{"compound": "HfNbN2", "space_group": "P-6m2", "method": "GGA-PBEsol", "unit cell volume (4 atoms) [Å³]": 44.53}
{"compound": "Sc11Fe4", "space_group": "Fm-3m", "method": "r²SCAN", "volume of the unit cell (Z = 8) [Å³]": 2400, "volume per atom [Å³]": 20.00}
{"compound": "SnGeTe4", "space_group": "Cmc21", "method": "r²SCAN", "unit cell volume [Å³]": 793.6, "number of formula units Z": 4}
{"compound": "Cu2GaAl3", "space_group": "Pmmm", "method": "PET-OMat-S (machine-learned potential)", "volume of the conventional unit cell (6 atoms) [Å³]": 98.49}
{"compound": "Hg12Cd11AuO24", "space_group": "C2/m", "method": "r²SCAN", "conventional cell volume (96 atoms) [Å³]": 1507}
{"compound": "Ba2O", "space_group": "P4/nmm", "method": "r²SCAN+rVV10", "unit cell volume (Z = 2) [Å³]": 245.2}
{"compound": "AuHg2GaTe4", "space_group": "I-42m", "method": "WC", "unit-cell volume [Å³]": 521.8, "number of formula units Z": 2, "volume per atom [Å³]": 32.61}
{"compound": "Rb3Ag2CdCl9", "space_group": "P-3m1", "method": "r²SCAN+rVV10", "conventional cell volume [Å³]": 396.6, "number of formula units Z": 1}
{"compound": "KCa3GaAl2Ge3O14", "space_group": "Cm", "method": "r²SCAN+rVV10", "unit cell volume [Å³]": 644.2, "number of atoms in the cell": 48, "volume per atom [Å³]": 13.42}
{"compound": "alpha-Zn2V2O7", "method": "PET-OMat-S (machine-learned potential)", "unit cell volume (Z = 4) [Å³]": 620.0, "volume per atom [Å³]": 14.09}
{"compound": "LaNd3Zr4O14", "space_group": "R-3m", "method": "GGA-PBEsol", "unit-cell volume (hexagonal axes, 66 atoms) [Å³]": 901.9}
{"compound": "AgCN", "space_group": "R3m", "method": "r²SCAN+D4", "volume of the conventional unit cell (hexagonal axes, 9 atoms) [Å³]": 154.3}
{"compound": "Ni2PAs", "space_group": "C2/m", "method": "GGA-PBEsol", "volume of the conventional unit cell (16 atoms) [Å³]": 207.7}
{"compound": "ZrTaMo2", "space_group": "Fm-3m", "method": "GGA-PBEsol", "conventional cell volume (Z = 4) [Å³]": 273.0}
{"compound": "W2CoAl3", "space_group": "R-3m", "method": "GGA-PBEsol", "conventional cell volume (hexagonal axes) [Å³]": 242.4, "number of atoms in the cell": 18}
{"compound": "In2TaNbO8", "space_group": "P2", "method": "PET-OMAD-S (machine-learned potential)", "cell volume V (12 atoms) [Å³]": 144.9, "volume per atom [Å³]": 12.08}